According to revTPSS, Ag2HgBi (F-43m) has a unit cell volume (16 atoms) of 345.2 Å³.

At the PBEsol level, Sr2Pt5Cd5 (Amm2) shows a conventional cell volume of 492.5 Å³ and a number of formula units Z of 2.

According to r2SCAN, Na3Pu2F12 (P1) has a unit cell volume (17 atoms) of 221.7 Å³.

According to vdW-DF3-opt2, Sc2NCl2 (P-3m1) has a unit cell volume (5 atoms) of 84.40 Å³ and a volume per atom of 16.88 Å³.